Calculated properties

crystal  space group  method  cell volume (Z = 1) [Å³]
SnPbC3Si3  Pm  HSE12s  126.0